Calculated properties

Task: estimate the r²SCAN result for tetragonal Cu₂RhIn (space group P4/mmm, No. 123).
Answer: energy above the ground-state hull 67 meV atom⁻¹, atomization energy per atom 4.10 eV/atom, Fermi-level density of states 0.23 per eV per atom, unrenormalized Sommerfeld coefficient γ_0 2.16 mJ/(mol K²) and theoretical density 10.09 g cm⁻³

Task: estimate the r²SCAN result for tetragonal ScNi₉Ge₂ (space group P4/mmm, No. 123).
Answer: energy above the ground-state hull 30 meV atom⁻¹, atomization energy per atom 4.75 eV/atom, Fermi-level density of states 0.61 per eV per atom, unrenormalized Sommerfeld coefficient γ_0 17.2 mJ/(mol K²) and theoretical density 8.67 g cm⁻³

Q: What does r²SCAN give for V3Rh (space group Immm)?
A: The energy above the ground-state hull is 70 meV atom⁻¹, the atomization energy per atom is 5.16 eV/atom, the Fermi-level density of states is 0.82 per eV per atom, the unrenormalized Sommerfeld coefficient γ_0 is 7.72 mJ/(mol K²) and the theoretical density is 8.01 g cm⁻³.
Experiment gives V3Rh (Pm-3n) a Sommerfeld coefficient of 10.04 mJ/(mol K²).

Q: What does r²SCAN give for rhombohedral SrPt₂CuGa₄ (space group R-3m, No. 166)?
A: The energy above the ground-state hull is 116 meV atom⁻¹, the atomization energy per atom is 4.12 eV/atom, the Fermi-level density of states is 0.36 per eV per atom, the unrenormalized Sommerfeld coefficient γ_0 is 6.80 mJ/(mol K²), the theoretical density is 9.34 g cm⁻³ and the formation energy with SOC is -0.555 eV/atom.

Task: estimate the r²SCAN result for triclinic Cu₁₃As₂ (space group P-1, No. 2).
Answer: energy above the ground-state hull 48 meV atom⁻¹, atomization energy per atom 3.71 eV/atom, Fermi-level density of states 0.28 per eV per atom, unrenormalized Sommerfeld coefficient γ_0 9.8 mJ/(mol K²) and theoretical density 8.83 g cm⁻³

Task: estimate the r2SCAN+rVV10 result for a-Zr₀.₅₅Ti₀.₂₅Hf₀.₂O₂ (remark: a learned potential made the glass).
Answer: vibrational entropy at 300 K 2.23 k_B per atom and zero-point energy per atom 69.9 meV atom⁻¹

Task: estimate the r²SCAN result for monoclinic AgCd₃(CO₃)₄ (space group C2, No. 5).
Answer: energy above the ground-state hull 46 meV atom⁻¹, atomization energy per atom 4.85 eV/atom, Fermi-level density of states 0.15 per eV per atom, unrenormalized Sommerfeld coefficient γ_0 7.2 mJ/(mol K²) and theoretical density 4.76 g cm⁻³

Task: estimate the r²SCAN result for tetragonal Sr₃Ca₁₂Ag (space group P4/mmm, No. 123).
Answer: energy above the ground-state hull 73 meV atom⁻¹, atomization energy per atom 2.05 eV/atom, Fermi-level density of states 1.17 per eV per atom, unrenormalized Sommerfeld coefficient γ_0 44.3 mJ/(mol K²) and theoretical density 2.07 g cm⁻³

Task: estimate the PBEsol+DMFT result for L12 TiCo3 (space group Pm-3m) (+1.5% biaxial strain in the (110) plane).
Answer: linear specific heat coefficient γ 24.168 mJ/(mol K²)

Task: estimate the r²SCAN result for orthorhombic CoPa₂ZrS₅ (space group Cmc2₁, No. 36).
Answer: energy above the ground-state hull 59 meV atom⁻¹, atomization energy per atom 5.86 eV/atom, Fermi-level density of states 0.39 per eV per atom, unrenormalized Sommerfeld coefficient γ_0 8.28 mJ/(mol K²), theoretical density 7.64 g cm⁻³ and formation energy with SOC -1.641 eV/atom

Task: estimate the r²SCAN result for monoclinic Ag₃PuF₈ (space group C2/m, No. 12).
Answer: energy above the ground-state hull 21 meV atom⁻¹, atomization energy per atom 3.92 eV/atom, Fermi-level density of states 0.64 per eV per atom, unrenormalized Sommerfeld coefficient γ_0 18.0 mJ/(mol K²), theoretical density 6.89 g cm⁻³ and formation energy with SOC -2.357 eV/atom

Q: What does PBEsol+DMFT give for trigonal Sc₃NiZn₂ (space group P-3m1, No. 164) (with the lattice vectors of Sc₃PtZn₂)?
A: The linear specific heat coefficient γ is 10.830 mJ/(mol K²).

Q: What does r²SCAN give for tetragonal YScFe₄B₄ (space group P4/mmm, No. 123)?
A: The energy above the ground-state hull is 60 meV atom⁻¹, the atomization energy per atom is 5.56 eV/atom, the Fermi-level density of states is 0.34 per eV per atom, the unrenormalized Sommerfeld coefficient γ_0 is 7.9 mJ/(mol K²) and the theoretical density is 5.95 g cm⁻³.

Q: What does r²SCAN give for monoclinic La₃Ir₂O (space group C2/c, No. 15)?
A: The energy above the ground-state hull is 104 meV atom⁻¹, the atomization energy per atom is 6.29 eV/atom, the Fermi-level density of states is 0.43 per eV per atom, the unrenormalized Sommerfeld coefficient γ_0 is 6.06 mJ/(mol K²), the theoretical density is 9.51 g cm⁻³ and the formation energy with SOC is -1.454 eV/atom.

Task: estimate the r2SCAN+rVV10 result for tetragonal Rb₅PdAuO₂ (space group P4/mmm, No. 123).
Answer: energy above the ground-state hull 57 meV atom⁻¹, atomization energy per atom 2.76 eV/atom, Fermi-level density of states 0.43 per eV per atom, unrenormalized Sommerfeld coefficient γ_0 9.09 mJ/(mol K²), theoretical density 4.44 g cm⁻³ and formation energy with SOC -0.736 eV/atom

Task: estimate the r2SCAN+rVV10 result for rhombohedral VW₄Se₁₀ (space group R3m, No. 160).
Answer: phonon contribution to the entropy (T = 50 K) 39 J/(mol K), phonon contribution to the entropy (T = 100 K) 138 J/(mol K), phonon contribution to the entropy (T = 200 K) 324 J/(mol K), phonon contribution to the entropy (T = 298 K) 458 J/(mol K), phonon contribution to the entropy (T = 600 K) 708 J/(mol K) and phonon contribution to the entropy (T = 1000 K) 897 J/(mol K)

Q: What does r²SCAN give for tetragonal Y₄CAsS₂ (space group I4/mmm, No. 139)?
A: The energy above the ground-state hull is 109 meV atom⁻¹, the atomization energy per atom is 5.83 eV/atom, the Fermi-level density of states is 0.20 per eV per atom, the unrenormalized Sommerfeld coefficient γ_0 is 3.84 mJ/(mol K²) and the theoretical density is 5.00 g cm⁻³.

Task: estimate the r²SCAN result for monoclinic Zr₄Ti₂Sn₃C₃ (space group C2/c, No. 15).
Answer: energy above the ground-state hull 24 meV atom⁻¹, atomization energy per atom 6.23 eV/atom, Fermi-level density of states 0.39 per eV per atom, unrenormalized Sommerfeld coefficient γ_0 11.0 mJ/(mol K²), theoretical density 6.93 g cm⁻³ and formation energy with SOC -0.830 eV/atom

Q: What does PBEsol+DMFT give for hexagonal RuNiP (space group P-62m, No. 189)?
A: The linear specific heat coefficient γ is 7.047 mJ/(mol K²).

Q: What does PET-OMAD-S (machine-learned potential) give for chalcopyrite copper indium diselenide (CuInSe2) (space group I-42d, No. 122)?
A: The orientation-averaged linear thermal expansion coefficient α_L(300 K) is 6.850 ×10⁻⁶ K⁻¹, the overall Grueneisen parameter (T = 300 K) is 0.748, the molar heat capacity at constant pressure and 300 K is 96.12 J/(mol K) and the S(298.15 K) is 162.16 J/(mol K).
Experiment gives it a linear thermal expansion coefficient of 6.6 10⁻⁶/K and a standard entropy of 163 J/(mol K) (298 K, EMF).

Q: What does r²SCAN give for hexagonal SrZnAl (space group P-6m2, No. 187)?
A: The energy above the ground-state hull is 42 meV atom⁻¹, the atomization energy per atom is 2.53 eV/atom, the Fermi-level density of states is 0.59 per eV per atom, the unrenormalized Sommerfeld coefficient γ_0 is 4.20 mJ/(mol K²) and the theoretical density is 3.87 g cm⁻³.

Task: estimate the r²SCAN result for orthorhombic Pd₃Pt₃In₂ (space group Pmmm, No. 47).
Answer: energy above the ground-state hull 11 meV atom⁻¹, atomization energy per atom 4.72 eV/atom, Fermi-level density of states 0.81 per eV per atom, unrenormalized Sommerfeld coefficient γ_0 15.20 mJ/(mol K²), theoretical density 14.64 g cm⁻³ and formation energy with SOC -0.442 eV/atom

Q: What does r²SCAN give for hexagonal Hf₄InC₂As (space group P-6m2, No. 187)?
A: The energy above the ground-state hull is 42 meV atom⁻¹, the atomization energy per atom is 6.69 eV/atom, the Fermi-level density of states is 0.37 per eV per atom, the unrenormalized Sommerfeld coefficient γ_0 is 6.88 mJ/(mol K²), the theoretical density is 11.51 g cm⁻³ and the formation energy with SOC is -0.948 eV/atom.

Q: What does r2SCAN+rVV10 give for tetradymite-type Sb₂Te₂Se?
A: The phonon contribution to the entropy (T = 50 K) is 44.5 J/(mol K), the phonon contribution to the entropy (T = 100 K) is 106.5 J/(mol K), the phonon contribution to the entropy (T = 200 K) is 185.5 J/(mol K), the phonon contribution to the entropy (T = 298 K) is 233.5 J/(mol K), the phonon contribution to the entropy (T = 600 K) is 320.0 J/(mol K) and the phonon contribution to the entropy (T = 1000 K) is 383.5 J/(mol K).

Task: estimate the r²SCAN result for triclinic PbCuAsO₄ (space group P-1, No. 2).
Answer: phonon contribution to the entropy (T = 50 K) 27.3 J/(mol K), phonon contribution to the entropy (T = 100 K) 67.2 J/(mol K), phonon contribution to the entropy (T = 200 K) 133.0 J/(mol K), phonon contribution to the entropy (T = 298 K) 182.7 J/(mol K), phonon contribution to the entropy (T = 600 K) 287.0 J/(mol K) and phonon contribution to the entropy (T = 1000 K) 371.7 J/(mol K)

Q: What does r²SCAN give for orthorhombic Sr₂MgPd₂Al (space group Ibam, No. 72)?
A: The energy above the ground-state hull is 21 meV atom⁻¹, the atomization energy per atom is 3.44 eV/atom, the Fermi-level density of states is 0.53 per eV per atom, the unrenormalized Sommerfeld coefficient γ_0 is 7.44 mJ/(mol K²) and the theoretical density is 4.86 g cm⁻³.

Q: What does PBEsol+DMFT give for orthorhombic molybdenum triselenide (MoSe3) (space group Imma, No. 74)?
A: The linear specific heat coefficient γ is 9.556 mJ/(mol K²).

Task: estimate the PBEsol+DMFT result for tetragonal Ti₂VSi₂ (space group P4/mbm, No. 127).
Answer: linear specific heat coefficient γ 7.530 mJ/(mol K²)

Q: What does r²SCAN give for triclinic AgCuF₃ (space group P-1, No. 2)?
A: The isochoric molar heat capacity at 50 K is 36.0 J/(mol K), the isochoric molar heat capacity at 100 K is 69.0 J/(mol K), the isochoric molar heat capacity at 200 K is 100.0 J/(mol K), the isochoric molar heat capacity at 298 K is 111.5 J/(mol K), the isochoric molar heat capacity at 600 K is 121.0 J/(mol K) and the isochoric molar heat capacity at 1000 K is 123.5 J/(mol K).

Task: estimate the r2SCAN+rVV10 result for Ba2RuIrSi2 (space group P-4m2).
Answer: energy above the ground-state hull 0.0 meV atom⁻¹, atomization energy per atom 5.46 eV/atom, Fermi-level density of states 0.44 per eV per atom, unrenormalized Sommerfeld coefficient γ_0 6.24 mJ/(mol K²), theoretical density 6.21 g cm⁻³ and formation energy with SOC -0.718 eV/atom

Task: estimate the PBEsol+DMFT result for the (100) facet of tetragonal SrLaNiO₄ (space group I4mm, No. 107) (5.7 Å thin film).
Answer: linear specific heat coefficient γ 15.330 mJ/(mol K²)

Task: estimate the r²SCAN result for orthorhombic CaYAu₃ (space group Cmcm, No. 63).
Answer: energy above the ground-state hull 107 meV atom⁻¹, atomization energy per atom 4.08 eV/atom, Fermi-level density of states 0.63 per eV per atom, unrenormalized Sommerfeld coefficient γ_0 7.40 mJ/(mol K²), theoretical density 10.32 g cm⁻³ and formation energy with SOC -0.802 eV/atom